DFT results

When ordered AlAs0.5P0.5 [No. 115] is calculated with r²SCAN, the highest electromechanical coupling k² in the thickness-shear mode is 0.0 %, the largest effective transverse piezoelectric coefficient of a clamped film is 0.03 C/m² and the largest energy harvesting figure of merit e31,f²/ε is 0 GPa. When Sc2Fe2Co15 [No. 166] is calculated with r²SCAN, the electron occupation of the 3d subshell per scandium atom is 1.9, the DOS-weighted average of E − EF over occupied Sc 3d states is -2.35 eV, the electron occupation of the 3d subshell per iron atom is 6.7, the DOS-weighted average of E − EF over occupied Fe 3d states is -3.09 eV, the electron occupation of the 3d subshell per cobalt atom is 7.8 and the DOS-weighted average of E − EF over occupied Co 3d states is -2.86 eV. We ran r2SCAN+U on Rb2Mn(SO4)F3 [No. 14] and found that its density of states effective mass for electrons is 16 m_0, its electron effective density of states (Nc) at 300 K is 1.7e+21 cm⁻³, its separation between the lowest conduction band and the next one of the same spin is 0.00 eV, its effective mass (holes) is 8.4 m_0, its density-of-states mass md* for holes is 7.3 m_0 and its valence-band effective DOS at 300 K is 5e+20 cm⁻³. We ran r²SCAN on Zn4Se3S [R3m] (remark: signs depend on the cell's orientation) and found that its second-order nonlinear coefficient d33 is 22.5 pm/V, its second-order nonlinear coefficient d22 is 15.4 pm/V and its second-order nonlinear coefficient d31 is -10.4 pm/V. We ran r2SCAN+SOC on Cs2TlInBr4 [No. 10] and found that its V/N is 42.4 Å3/atom. When BaMnO2 [Pnma] is calculated with r2SCAN+U, the ⟨q_Bader⟩(Ba) is 1.53 e, the ⟨q_Bader⟩(Mn) is 1.31 e and the ⟨q_Bader⟩(O) is -1.42 e. We ran rVV10 on Ti2PtS4Se2 [No. 156] (keeping the Hf2PtS4Se2 lattice) and found that its lowest ω_opt(Γ) (< 0 if imaginary) is -66.72 cm^-1. We ran r²SCAN on Co3FeN4 [I-42m] and found that its optical reflectivity R at 450 nm is 62 %, its optical reflectivity R at 550 nm is 66 %, its optical reflectivity R at 633 nm is 67 % and its optical reflectivity R at 650 nm is 67 %. When SnTaO4 [No. 5] is calculated with r2SCAN+rVV10, the V/N is 12.7 Å3/atom. When eta carbide (Fe2C) is calculated with r²SCAN, the μ0M is 1.58 T and the DOS spin polarization at EF is -68 %. In experiments on Fe2C (χ, C2/c), the saturation moment per atom is 1.17 μB. We ran r2SCAN+rVV10 on Ni substituting for Co (site 2 of 2) in Fe3Co4 [R-3m] (1 in 16) and found that its DOS within ~0.4 eV of EF is 0.500 states/eV per atom, its near-EF spin polarization is -51.59 %, its total magnetization of the cell is 63.25 Bohr magnetons and its maximum site-projected spin moment is 3.063 Bohr magnetons. We ran r²SCAN on Sc2Zn6Sn3 [No. 189] and found that its real part of the dielectric function at 633 nm is -4.5 and its imaginary relative permittivity (2nk) at 633 nm is 42.